When holes in LaNbO3(TeO3) in P-1 is calculated with r²SCAN + spin-orbit coupling (remark: The holes are so heavy that they may hop rather than move in bands, which the calculation assumes), the thermopower at 300 K for a doping level of 1e+18 cm⁻³ is 693 μV/K, the thermopower at 300 K for a doping level of 1e+19 cm⁻³ is 494 μV/K, the thermopower at 300 K for a doping level of 1e+20 cm⁻³ is 295 μV/K and the thermopower at 300 K for a doping level of 1e+21 cm⁻³ is 83 μV/K.

We ran r²SCAN with the coupling to phonons on ZrRhSi in P-62m (spin-orbit: if heavy) and found that its Sommerfeld coefficient γ (r2SCAN, SOC-corrected where applicable) is 8.43 mJ/(mol K²).